[r2SCAN] spinel ZnGa2O4 [Fd-3m]: band gap at 300 K in r2SCAN = 2.70 eV
[HSE06 + spin-orbit coupling] cubic perovskite barium metatitanate, n-type carriers: highest power factor over relaxation time (300 K) = 26 ×10¹⁰ W/(m K² s), highest power factor over relaxation time (600 K) = 68 ×10¹⁰ W/(m K² s), highest power factor over relaxation time (900 K) = 110 ×10¹⁰ W/(m K² s)
[r2SCAN] NiPt3 (10-11) surface [P63/mmc, No. 194], NiPt termination above 2 Pt: moment within spheres of topmost atoms (Ni) = 1.15 μB
[r2SCAN] La5Ir3Ga2 [I213, No. 199]: permittivity at 633 nm (ε1) = 6.5, permittivity at 633 nm (ε2) = 17